Computed values

At the SevenNet-l3i5 (machine-learned potential) level, tetragonal AlGaPd (I4mm) shows a compression modulus of 129 GPa. At the DFT (r2SCAN) level, hexagonal F3MgRb shows a compression modulus of 65 GPa.